First-principles data

Compound; Symmetry; Method; Result
CaAu4InGa2; R-3m; DFT (r2SCAN); "plasma frequency 5.89 eV; Fermi velocity vF (rms) 8.81 ×10⁵ m/s; λ × ρ0 13.3 ×10⁻¹⁶ Ω m²; smallest principal plasma frequency 3.71 eV; maximum plasma frequency 6.72 eV; ρλ product along the best axis 10.8 ×10⁻¹⁶ Ω m²"
holmium monoantimonide; Fm-3m; r2SCAN+rVV10; "plasma frequency 2.47 eV; Fermi velocity vF (rms) 7.74 ×10⁵ m/s; λ × ρ0 63.2 ×10⁻¹⁶ Ω m²"
NiPt2; Pnma; DFT (r2SCAN); "plasma frequency 4.38 eV; Fermi velocity vF (rms) 3.41 ×10⁵ m/s; λ × ρ0 10.2 ×10⁻¹⁶ Ω m²; smallest principal plasma frequency 4.19 eV; maximum plasma frequency 4.64 eV; ρλ product along the best axis 9.38 ×10⁻¹⁶ Ω m²"
Zr2Ni3Zn; P63/mmc; DFT (r2SCAN); "plasma frequency 3.20 eV; Fermi velocity vF (rms) 2.15 ×10⁵ m/s; λ × ρ0 12.0 ×10⁻¹⁶ Ω m²; smallest principal plasma frequency 3.00 eV; maximum plasma frequency 3.55 eV; ρλ product along the best axis 9.78 ×10⁻¹⁶ Ω m²"